Calculated properties

[r2SCAN] intermetallic FeCo₂Al₃ (P4/mmm, #123): DOS within ~0.4 eV of E_F = 0.496 states/eV per atom, degree of spin polarisation around E_F = -47.02 %, highest spin moment of any atom = 0.626 Bohr magnetons
[rev-vdW-DF2] cobalt nickel sulfide Co₅NiS₈ (F4̄3m, #216): DOS within ~0.4 eV of E_F = 0.650 states/eV per atom